Simulation summary

Q: What does PBEsol give for Mg3ZnTe4 (P-43m)?
A: The volume is 31.9 Å³/atom.